DFT results

formula  symmetry  case  theory  remark  result  observed
Pt3S2Se4  P-3m1  -  rVV10  -  lowest ω_opt(Γ) (< 0 if imaginary) 27.83 cm^-1  -
PdTe2  P-3m1  -  r2SCAN+rVV10  -  lowest ω_opt(Γ) (< 0 if imaginary) 77.05 cm^-1  -
NiPtAl2  P4/mmm  -0.8% uniaxial strain along [001]  rVV10  -  lowest ω_opt(Γ) (< 0 if imaginary) 98.97 cm^-1  -
Ti3Ta2NbV3Ru3  Cmm2  -  PBEsol  -  lowest ω_opt(Γ) (< 0 if imaginary) 118.2 cm^-1  -
Li7Nb12N24  P-1  -  r2SCAN  -  lowest ω_opt(Γ) (< 0 if imaginary) 36.93 cm^-1  -
Na2In2SeTe3  C2  -  PET-OMat-S (machine-learned potential)  -  lowest ω_opt(Γ) (< 0 if imaginary) 33.10 cm^-1  -
BaPdTe  F-43m  on the lattice of CaPdTe  PBEsol  -  lowest ω_opt(Γ) (< 0 if imaginary) 129.6 cm^-1  -
Li2NaInI4  P2/m  -  PBEsol  -  lowest ω_opt(Γ) (< 0 if imaginary) 37.73 cm^-1; one-third of the trace of the high-frequency dielectric tensor 4.955; directionally averaged long-wavelength refractive index 2.226  -
LaCuSe2  Pmma  on the lattice of LaCuS2  MACE-MPA-0 (machine-learned potential)  -  lowest ω_opt(Γ) (< 0 if imaginary) -40.62 cm^-1  -
Ga2AlBP4  I-42m  -  r2SCAN  -  lowest ω_opt(Γ) (< 0 if imaginary) 143.5 cm^-1; average κL at 300 K 54.27 W/m·K; phonon thermal conductivity κph in the plane normal to c at 300 K 57.67 W/m·K; c-axis phonon thermal conductivity κph at T = 300 K 47.46 W/m·K; lattice thermal conductivity (κxx + κyy + κzz)/3 at 300 K with one isotope per element 57.39 W/m·K  -
CaMgAsI  R-3m  -  r2SCAN+D3(BJ)  -  lowest ω_opt(Γ) (< 0 if imaginary) 41.10 cm^-1  -
Cd4Hg2S3TeSe2  Cm  -1.2% biaxial strain in the (001) plane  Stillinger-Weber (force field)  -  lowest ω_opt(Γ) (< 0 if imaginary) 52.33 cm^-1  -
Sc2AlIn  Fm-3m  -  r2SCAN  -  lowest ω_opt(Γ) (< 0 if imaginary) 172.2 cm^-1  -
Al3PAsSb  P3m1  -  PBEsol  -  lowest ω_opt(Γ) (< 0 if imaginary) 37.13 cm^-1  -
SrCaRh2Ge2  P4mm  -  PET-OMat-S (machine-learned potential)  -  lowest ω_opt(Γ) (< 0 if imaginary) 106.0 cm^-1  -
Cd2OS  Cm  -  PBEsol  -  lowest ω_opt(Γ) (< 0 if imaginary) 35.99 cm^-1  -
Sr2LaYAg2Se6  Cm  -  r2SCAN  -  lowest ω_opt(Γ) (< 0 if imaginary) 21.16 cm^-1  -
YScInN3  P3m1  -  SG4  -  lowest ω_opt(Γ) (< 0 if imaginary) 106.5 cm^-1; one-third of the trace of the high-frequency dielectric tensor 9.424; directionally averaged long-wavelength refractive index 3.070  -
Al4P2AsSb  Amm2  -  PBEsol  -  lowest ω_opt(Γ) (< 0 if imaginary) 54.38 cm^-1  -
orthorhombic tridymite (SiO2)  C2221  -  r2SCAN  -  lowest ω_opt(Γ) (< 0 if imaginary) 52.05 cm^-1; one-third of the trace of the high-frequency dielectric tensor 2.153; directionally averaged long-wavelength refractive index 1.467  SiO2 (amorphous): electronic permittivity = 2.15 (high-frequency dielectric constant); SiO2 (amorphous, fused quartz): refractive index = 1.46 (visible)
YCuTe2O8  P-1  on the lattice of YCuW2O8  PBEsol  -  lowest ω_opt(Γ) (< 0 if imaginary) -88.17 cm^-1  -
ZrNi2Si2  I4/mmm  +1.2% biaxial strain in the (001) plane  SevenNet-l3i5 (machine-learned potential)  -  lowest ω_opt(Γ) (< 0 if imaginary) 122.8 cm^-1  -
Fe4CoAl5  P4/mmm  -  SevenNet-l3i5 (machine-learned potential)  -  lowest ω_opt(Γ) (< 0 if imaginary) 103.5 cm^-1  -
Ir4Ga3Ge  P4/mmm  on the lattice of Co4Ga3Ge  r2SCAN  -  lowest ω_opt(Γ) (< 0 if imaginary) 86.80 cm^-1  -
Nb2O2IBr3  P1  +1% uniaxial strain along [010]  HSE06+D3(BJ)  -  lowest ω_opt(Γ) (< 0 if imaginary) 65.74 cm^-1  -
Pb4CdSTe4  R3m  +2.4% shear strain between [11-20] and [1-100]  HSE06  -  lowest ω_opt(Γ) (< 0 if imaginary) 23.09 cm^-1  -
AgGa2S3I  Cm  -  MACE-MPA-0+D3(BJ) (machine-learned potential)  -  lowest ω_opt(Γ) (< 0 if imaginary) 29.92 cm^-1  -
Cu4Ni  I4/mmm  -  PET-OMat-S (machine-learned potential)  -  lowest ω_opt(Γ) (< 0 if imaginary) 109.6 cm^-1  -
Ru2Al3  I4/mmm  -3% biaxial strain in the (110) plane  PBEsol  -  lowest ω_opt(Γ) (< 0 if imaginary) 139.3 cm^-1  -
NaTlS  P3m1  -  PBEsol+D3(BJ)  -  lowest ω_opt(Γ) (< 0 if imaginary) 122.4 cm^-1  -
TiCu3  Pm-3m  on the lattice of TiPd3  HSE06  doubtful  lowest ω_opt(Γ) (< 0 if imaginary) 86.13 cm^-1  -
Ag3Al5  Cmm2  -  PBEsol  -  lowest ω_opt(Γ) (< 0 if imaginary) 63.73 cm^-1; λe-ph 0.426; mean free path le of conduction electrons at 300 K 11.36 nm  -